compound & symmetry & system & theory & remark & result \\
\hline
La2N2S & C2/c & electrons & HSE06 + spin-orbit coupling & - & maximum power factor divided by relaxation time at 300 K 29 ×10¹⁰ W/(m K² s); maximum power factor divided by relaxation time at 600 K 65 ×10¹⁰ W/(m K² s); maximum power factor divided by relaxation time at 900 K 89 ×10¹⁰ W/(m K² s) \\
AgCa₂Sr₈ & Immm & - & r2SCAN & - & product of resistivity and electron mean free path along the least favourable axis 102 ×10⁻¹⁶ Ω m²; current spin polarization -13 % \\
BaZn3ScGaO7 & P63mc & holes & HSE06 + spin-orbit coupling & - & maximum power factor divided by relaxation time at 300 K 23 ×10¹⁰ W/(m K² s); maximum power factor divided by relaxation time at 600 K 41 ×10¹⁰ W/(m K² s); maximum power factor divided by relaxation time at 900 K 48 ×10¹⁰ W/(m K² s) \\
CaNiCoF6 & P42nm & - & r2SCAN+U shifted to the HSE06 gap & - & ordinary index no at 589 nm (E ⊥ c) 1.50; n (E ∥ c, λ = 589 nm) 1.53 \\
C₁₀H₈BrNO₃ & P2₁ & - & r2SCAN+rVV10 shifted to the HSE06 gap & - & threshold energy for direct absorption of 1 per micrometer 3.87 eV; theoretical absorption onset energy minus bandgap 0.10 eV; threshold energy for direct absorption of 10 per micrometer 4.08 eV; α at 589 nm (direct transitions only) 0.00 per μm; ideal solar cell efficiency for a 0.5 μm thick absorber with direct absorption only 0.1 % \\
K2Nd(NO3)5·2H2O & Fdd2 & (110) surface, ending in O (out of O3H) over O, NO (out of NO2), half a plane of N, O (out of NO2), OH, O2H, K, NO2, O2H (out of O3H) and O2H, from the bulk band edges & r2SCAN & 4f levels left out & surface electron affinity 3.6 eV \\
Ru₃W & Pmmn & - & r2SCAN & - & interband ε2 at 0.5 eV 117; interband ε2 at 0.75 eV 63; interband ε2 at 1 eV 48; interband ε2 at 1.25 eV 44; interband ε2 at 1.5 eV 46; interband ε2 at 2 eV 35 \\
Sn₄Cu₉Ba & I4/mcm & - & r2SCAN & - & rigidity modulus 56 GPa; modulus of elasticity 141 GPa \\
AlAuTe₂ & P4₂/m & interstitial hydrogen atom, at the chemical potential limit most favorable to the defect & r2SCAN+rVV10 with HSE06 band edges & - & formation energy at the VBM for charge state +1 0.72 eV; formation energy at the VBM for charge state 0 1.89 eV; formation energy at the VBM for charge state -1 3.10 eV \\
PbRb₂P₄O₁₂ & I4̄ & - & r2SCAN & - & average Bader volume of Rb 25.0 Å^3; average Bader volume of Pb 20.7 Å^3; average Bader volume of P 3.0 Å^3; average Bader volume of O 16.7 Å^3 \\
ZnIrHf₂ & P4/mmm & - & r2SCAN & - & DOS at the Fermi level (SOC included) 0.48 per eV per atom; E_coh with spin-orbit coupling 5.58 eV/atom \\
TlWAsO6 & Ima2 & - & r2SCAN & - & As 4s orbital occupancy per atom 0.6; DOS-weighted average of E − E_VBM over occupied As 4s states -9.84 eV; As 4p orbital occupancy per atom 1.1; DOS-weighted average of E − E_VBM over occupied As 4p states -5.97 eV; O 2p orbital occupancy per atom 4.9; DOS-weighted average of E − E_VBM over occupied O 2p states -2.69 eV \\
KAsTeO₆ & P312 & - & r2SCAN & - & main component Vzz of the EFG tensor at K -2.73 ×10²¹ V/m²; (Vxx − Vyy)/Vzz at the K site 0.00; K quadrupolar coupling magnitude 3.98 MHz; highest NQR transition frequency for K 1.99 MHz; main component Vzz of the EFG tensor at As 1.14 ×10²¹ V/m²; (Vxx − Vyy)/Vzz at the As site 0.00 \\
NiCr5S8 & P-1 & - & HSE06 & - & theoretical E_gap 0.0 eV \\
ordered In₀.₅Ga₀.₂₅Al₀.₂₅Sb₀.₅As₀.₅ & Cm & +0.8% strain applied along the [001] axis & r2SCAN & - & mean atomic volume 29 Å^3/atom \\
RaCa6O(PO4)4 & R-3m & - & r2SCAN & - & ΔE_hull 0.0 meV/atom; cohesive energy per atom 5.87 eV/atom; ρ 3.90 g/cm3; E_form (SOC) -3.160 eV/atom \\
TiGeSe₃ & P1̄ & - & r2SCAN+rVV10 & - & electron effective mass 2.50 m_0 \\
ZrB12 & Fm-3m & - & r2SCAN & - & rigidity modulus 218 GPa; modulus of elasticity 502 GPa \\
In₂NiPd & Fm3̄m & - & LDA & - & DOS within ~0.2 eV of EF 0.381 states/eV per atom; mean Fermi speed 9.028 10⁵ m/s; Voigt–Reuss–Hill shear modulus 35.52 GPa; VRH Young's modulus 98.89 GPa; single-crystal elastic constant C11 173.7 GPa; single-crystal elastic constant C12 142.1 GPa \\
TlNiO3 & Pnma & - & r2SCAN+U & - & magnitude of ms(Ni) with SOC 1.20 μB; total spin moment M_spin with spin–orbit coupling (SOC) 1.00 μB per formula unit \\
CeTlCs₂Se₄ & P2/m & - & HSE06 & - & theoretical E_gap 0.7 eV \\
AlIn₂Pt₂PdHf₃ & Amm2 & - & r2SCAN & - & Fermi-level density of states 0.22 per eV per atom \\
nadorite (PbSbO₂Cl) & - & hole transport & r2SCAN + spin-orbit coupling & - & absolute Seebeck coefficient S(T = 300 K) at doping level N = 1e+18 cm⁻³ 610 uV/K; absolute Seebeck coefficient S(T = 300 K) at doping level N = 1e+19 cm⁻³ 412 uV/K; absolute Seebeck coefficient S(T = 300 K) at doping level N = 1e+20 cm⁻³ 216 uV/K; absolute Seebeck coefficient S(T = 300 K) at doping level N = 1e+21 cm⁻³ 58 uV/K \\
BaCaPb & Pnma & - & r2SCAN shifted to the HSE06 gap & - & refractive index in the long-wavelength limit 3.90; optical dielectric constant 15.2; refractive index at 589 nm 3.76; Δn(λ → ∞) 0.118; birefringence value (Δn) at λ = 589 nm 0.782; threshold energy for direct absorption of 1 per micrometer 0.67 eV \\
C19H11N3 & P-1 & - & r2SCAN+rVV10 & - & n-type DOS effective mass 12 m_0; conduction band effective density of states Nc at 300 K 1e+21 cm⁻³; CB1–CB2 separation 0.00 eV; valence-band hole effective mass 4.7 m_0; valence-band density-of-states effective mass 6.5 m_0; effective DOS Nv (T = 300 K) 4.2e+20 cm⁻³ \\
Rh₂Mg₃ & I4/mmm & - & r2SCAN & - & bulk elastic modulus 87 GPa \\
Ti2Ge3Si & C2221 & at 300 K & r2SCAN & metallic, and in good metals electrons carry most of the heat; the lattice part leaves out scattering by electrons, so may be too high & electronic thermal conductivity κe at 300 K estimated using the Wiedemann-Franz law 53 W m⁻¹ K⁻¹; κL 8.1 W m⁻¹ K⁻¹; isotopically pure lattice thermal conductivity 8.4 W m⁻¹ K⁻¹; lattice thermal conductivity at a crystallite size of 100 nm 4.3 W m⁻¹ K⁻¹; lattice thermal diffusivity 3.3 mm²/s; volumetric specific heat at constant volume 2.47 MJ/(m³ K); heat-capacity-weighted anharmonic phonon linewidth as a percentage of frequency 0.94 \\
RbIBr & I4/mmm & - & r2SCAN+rVV10 & - & n-type DOS effective mass 1.3 m_0; conduction band effective density of states Nc at 300 K 3.6e+19 cm⁻³; CB1–CB2 separation 2.21 eV; valence-band hole effective mass 2.1 m_0; valence-band density-of-states effective mass 7.0 m_0; effective DOS Nv (T = 300 K) 4.6e+20 cm⁻³ \\
Ga₂NiZr₆ & P6̄2m & - & r2SCAN & - & volume scaling exponent of the magnetic moment 6.58; bulk modulus 113 GPa \\
PbCdF₆ & R3̄ & - & HSE06 & doubtful: it relaxed to a cell whose proportions differ from the given one's by over 8%; without LO-TO splitting & top zone-centre optical mode 572 cm^-1 \\
LaBO₃ & Pnma & - & r2SCAN + spin-orbit coupling & - & valence-band spin splitting 0.00 meV; valence-band spin-splitting constant 0.00 eV Å; spin-splitting energy ΔE (CB) 0.00 meV; conduction band spin splitting parameter αc 0.00 eV Å \\
VTaAg₆Se₈ & P4̄m2 & - & r2SCAN+rVV10 & - & n-type DOS effective mass 5.4 m_0; conduction band effective density of states Nc at 300 K 3.2e+20 cm⁻³; CB1–CB2 separation 0.00 eV; valence-band hole effective mass 0.73 m_0; valence-band density-of-states effective mass 1.8 m_0; effective DOS Nv (T = 300 K) 6.1e+19 cm⁻³ \\